{"formula": "InAlSb2", "sg": "P3m1", "xc": "PET-MAD-S 1.6 (machine-learned potential)", "min. optical phonon freq. at Γ (imag. as negative) [cm⁻¹]": 40.87}
{"formula": "Ge2N4Si", "sg": "No. 122", "xc": "DFT (PBE)", "static k value": 11.0}
{"formula": "AsIn3P2", "sg": "No. 119", "xc": "PET-OMAD-S (machine-learned potential)", "Hill shear modulus [GPa]": 29.12, "Young's modulus (Voigt–Reuss–Hill average) [GPa]": 75.44, "C11 [GPa]": 107.6, "C12 [GPa]": 28.43, "C13 [GPa]": 48.88, "C33 [GPa]": 85.25}
{"formula": "Y4Ag4O9", "sg": "R3m", "xc": "r2SCAN meta-GGA", "D_calc [g/cm3]": 5.91, "energy relative to the most stable decomposition products [meV atom⁻¹]": 50, "atomisation energy per atom [eV per atom]": 5.45}